Computed values

r²SCAN gives UNi2Rb2S4 (No. 12) a spin polarisation at Fermi level of -100 %.
r²SCAN+U gives FePuF6 (P-1) a spin polarisation at Fermi level of -100 %.